rhombohedral Cd3ZnCl8 (R-3m) by r²SCAN+rVV10 => single-layer strain on separation from the parent crystal -0.2 %, bulk interlayer spacing 5.83 angstrom, d_min (interlayer, atom to atom) 3.62 angstrom